DFT results

| crystal | space group | theory | remark | result |
|---|---|---|---|---|
| CsMgInAs2 | C2/m | r²SCAN+rVV10 | elastically unstable | elastic stiffness constant C44 -6.8 GPa; elastic stiffness constant C55 8.3 GPa; elastic stiffness constant C66 17.8 GPa; elastic stiffness constant C15 0.0 GPa; elastic stiffness constant C25 0.9 GPa; elastic stiffness constant C35 -1.7 GPa |
| CuInGeSe4 | I-4 | r²SCAN+rVV10 | - | elastic stiffness constant C16 -1.2 GPa |
| K2NaTlO3 | P2_1/c | r2SCAN | - | elastic stiffness constant C46 -3.4 GPa |
| MnTiVS4 | Cm | r2SCAN | - | elastic stiffness constant C11 119 GPa; elastic stiffness constant C12 43.1 GPa; elastic stiffness constant C13 46.2 GPa; elastic stiffness constant C22 143 GPa; elastic stiffness constant C23 41.6 GPa; elastic stiffness constant C33 141 GPa |
| BiTa2O6F | Imma | r2SCAN | - | elastic stiffness constant C44 107 GPa; elastic stiffness constant C55 82.1 GPa; elastic stiffness constant C66 73.4 GPa |
| CsCuSe4 | P212121 | r²SCAN+rVV10 | - | elastic stiffness constant C44 6.3 GPa; elastic stiffness constant C55 12.2 GPa; elastic stiffness constant C66 13.0 GPa |
| CaBeB2O5 | P21/c | r2SCAN | - | elastic stiffness constant C11 309 GPa; elastic stiffness constant C12 74.1 GPa; elastic stiffness constant C13 41.8 GPa; elastic stiffness constant C22 90.0 GPa; elastic stiffness constant C23 1.5 GPa; elastic stiffness constant C33 137 GPa |
| Cs2CoSiO4 | Cmc2_1 | r²SCAN+U | - | elastic stiffness constant C44 6.9 GPa; elastic stiffness constant C55 12.4 GPa; elastic stiffness constant C66 12.1 GPa |
| CaUO2(SeO3)2 | P-1 | r2SCAN | - | elastic stiffness constant C11 51.9 GPa; elastic stiffness constant C12 22.9 GPa; elastic stiffness constant C13 29.8 GPa; elastic stiffness constant C22 113 GPa; elastic stiffness constant C23 21.4 GPa; elastic stiffness constant C33 65.3 GPa |
| YAuO | P4/nmm | r2SCAN | - | elastic stiffness constant C11 158 GPa; elastic stiffness constant C12 77.4 GPa; elastic stiffness constant C13 70.7 GPa; elastic stiffness constant C33 131 GPa; elastic stiffness constant C44 18.5 GPa; elastic stiffness constant C66 70.3 GPa |
| AgCuZrS3 | Cmcm | r2SCAN | elastically unstable | elastic stiffness constant C44 9.6 GPa; elastic stiffness constant C55 26.7 GPa; elastic stiffness constant C66 -9.9 GPa |
| Ba3LaMg4 | P4/mmm | r2SCAN | - | elastic stiffness constant C11 28.5 GPa; elastic stiffness constant C12 15.1 GPa; elastic stiffness constant C13 15.4 GPa; elastic stiffness constant C33 26.5 GPa; elastic stiffness constant C44 20.3 GPa; elastic stiffness constant C66 21.9 GPa |
| YNi4Ga | Cmmm | r2SCAN | - | elastic stiffness constant C44 54.9 GPa; elastic stiffness constant C55 91.1 GPa; elastic stiffness constant C66 60.8 GPa |
| Ba6NiZn | P-31c | r2SCAN | - | elastic stiffness constant C11 19.8 GPa; elastic stiffness constant C12 7.0 GPa; elastic stiffness constant C13 6.0 GPa; elastic stiffness constant C33 21.7 GPa; elastic stiffness constant C44 5.9 GPa; elastic stiffness constant C15 -1.9 GPa |
| Mg5TiIn2 | Amm2 | r2SCAN | - | elastic stiffness constant C11 101 GPa; elastic stiffness constant C12 27.9 GPa; elastic stiffness constant C13 33.6 GPa; elastic stiffness constant C22 97.9 GPa; elastic stiffness constant C23 29.9 GPa; elastic stiffness constant C33 90.3 GPa |
| MnCu6Zn2 | C2/m | r2SCAN | - | elastic stiffness constant C11 208 GPa; elastic stiffness constant C12 123 GPa; elastic stiffness constant C13 83.5 GPa; elastic stiffness constant C22 167 GPa; elastic stiffness constant C23 124 GPa; elastic stiffness constant C33 209 GPa |
| YScCr2B8 | Pmc2_1 | r2SCAN | - | elastic stiffness constant C11 412 GPa; elastic stiffness constant C12 66.4 GPa; elastic stiffness constant C13 72.1 GPa; elastic stiffness constant C22 525 GPa; elastic stiffness constant C23 82.8 GPa; elastic stiffness constant C33 521 GPa |
| Rb2TiSe2S | P-1 | r²SCAN+rVV10 | - | elastic stiffness constant C24 6.6 GPa; elastic stiffness constant C25 0.4 GPa; elastic stiffness constant C26 0.2 GPa; elastic stiffness constant C34 -1.2 GPa; elastic stiffness constant C35 -2.5 GPa; elastic stiffness constant C36 -1.3 GPa |
| Ba3Zn4Ge4 | Immm | r2SCAN | - | elastic stiffness constant C11 116 GPa; elastic stiffness constant C12 25.3 GPa; elastic stiffness constant C13 30.5 GPa; elastic stiffness constant C22 74.1 GPa; elastic stiffness constant C23 31.0 GPa; elastic stiffness constant C33 99.2 GPa |
| CoNi2Sn4 | R-3m | r2SCAN | - | elastic stiffness constant C11 150 GPa; elastic stiffness constant C12 66.3 GPa; elastic stiffness constant C13 79.1 GPa; elastic stiffness constant C33 174 GPa; elastic stiffness constant C44 63.3 GPa; elastic stiffness constant C14 0.8 GPa |
| ZnSnO2 | C2/m | r2SCAN | - | elastic stiffness constant C46 5.7 GPa |
| TiNi4Ge | C2/m | r2SCAN | - | elastic stiffness constant C46 -30.4 GPa |
| C10H6BrNO2 | P-1 | r²SCAN+rVV10 | - | elastic stiffness constant C45 -4.7 GPa; elastic stiffness constant C46 -3.2 GPa; elastic stiffness constant C56 3.1 GPa |
| FeVMoO7 | P-1 | r²SCAN+U | - | elastic stiffness constant C11 134 GPa; elastic stiffness constant C12 40.3 GPa; elastic stiffness constant C13 81.6 GPa; elastic stiffness constant C22 124 GPa; elastic stiffness constant C23 46.2 GPa; elastic stiffness constant C33 169 GPa |
| K2GdF5 | Pnma | r2SCAN | - | elastic stiffness constant C44 25.4 GPa; elastic stiffness constant C55 17.0 GPa; elastic stiffness constant C66 23.4 GPa |
| CoP2O7 | P-1 | r²SCAN+U | - | elastic stiffness constant C24 16.5 GPa; elastic stiffness constant C25 -8.5 GPa; elastic stiffness constant C26 16.8 GPa; elastic stiffness constant C34 -7.0 GPa; elastic stiffness constant C35 7.7 GPa; elastic stiffness constant C36 -7.8 GPa |
| Li2VCl4 | Cmmm | r²SCAN+U | - | elastic stiffness constant C44 18.7 GPa; elastic stiffness constant C55 13.3 GPa; elastic stiffness constant C66 17.4 GPa |
| Ti2O(PO4)2 | C2/m | r2SCAN | - | elastic stiffness constant C46 -1.4 GPa |
| MnTa3(PO4)6 | P1 | r²SCAN+U | - | elastic stiffness constant C45 -7.1 GPa; elastic stiffness constant C46 -24.2 GPa; elastic stiffness constant C56 6.6 GPa |
| Sc2Au4Zn5 | Fmmm | r2SCAN | - | elastic stiffness constant C11 194 GPa; elastic stiffness constant C12 74.9 GPa; elastic stiffness constant C13 77.2 GPa; elastic stiffness constant C22 179 GPa; elastic stiffness constant C23 63.2 GPa; elastic stiffness constant C33 195 GPa |
| Ba3Ag4As4 | Immm | r²SCAN+rVV10 | - | elastic stiffness constant C44 19.8 GPa; elastic stiffness constant C55 28.8 GPa; elastic stiffness constant C66 35.1 GPa |
| Ta5Ga3 | I4/mcm | r2SCAN | - | elastic stiffness constant C11 381 GPa; elastic stiffness constant C12 116 GPa; elastic stiffness constant C13 110 GPa; elastic stiffness constant C33 329 GPa; elastic stiffness constant C44 60.7 GPa; elastic stiffness constant C66 125 GPa |